With DFT-HSE06, we obtain for Mn2GaPaO6 (R3, #146) a theoretical smallest direct band-gap energy E_g,dir of 3.77 eV and a theoretical band gap with SOC of 3.64 eV.

Calculations on NaPHSe3 (C2/m, #12) with r2SCAN shifted to the HSE06 gap yield a theoretical energy difference ΔE (absorption onset minus band gap) of 0.49 eV, a photon energy hν at the 10 per micron onset of direct absorption of 3.19 eV, an α_direct at λ = 589 nm of 0.00 per μm and a photovoltaic efficiency limit of a 0.5 μm film from direct optical transitions of 10.9 %.

With DFT-r2SCAN, we obtain for W2Co3PtNi2 (Pmm2, #25) a d_max from Co to its first coordination shell of 2.794 Å.

Calculations on Ba2AgP3 (Fmmm) with DFT-HSE06 yield a maximum absolute local magnetic moment on P (atomic-sphere integration) of 0.19 Bohr magnetons.

Calculations on Ba2AgO2F (R-3m, #166) with DFT-r2SCAN yield an ω_LO,max of 585 cm⁻¹.

With DFT-HSE06, we obtain for the (001) V3Cu2 surface (I4/mmm, #139) (20.6-Å-thick slab) a vacuum work function of 4.51 eV.

With DFT-r2SCAN, we obtain for SrPt4B (P6/mmm, #191) a partial DOS of Sr 4d states at E_F per eV and Sr atom of 0.11, a partial DOS of Pt 5d states at E_F per eV and Pt atom of 0.50 and a partial DOS of B 2p states at E_F per eV and B atom of 0.18.

Calculations on cubic vacancy-ordered double perovskite rubidium hexaiodotellurate with r2SCAN+D4 yield a lattice constant a of 11.667 Å.

With DFT-r2SCAN, we obtain for Y12ZrIn3 (P4/mmm, #123) a maximum ρλ over the transport axes of 40.2 ×10⁻¹⁶ Ω m² and a transport spin polarisation of 42 %.

With HSE06 with spin–orbit coupling, we obtain for negative charge carriers (e⁻) in beta-cristobalite silica (Fd-3m, #227) a peak relaxation-time-normalized power factor at 300 K of 3.3 ×10¹⁰ W/(m K² s), a peak relaxation-time-normalized power factor at 600 K of 9.1 ×10¹⁰ W/(m K² s) and a peak relaxation-time-normalized power factor at 900 K of 17 ×10¹⁰ W/(m K² s).

Calculations on GdCuO2 (R-3m, #166) with DFT-r2SCAN yield an average volume per atom of 16.0 Å³ per atom.

Calculations on LiIn2Al2Sb3Te2 (I-4m2, #119) with DFT-HSE06 yield a theoretical band gap of 1.25 eV.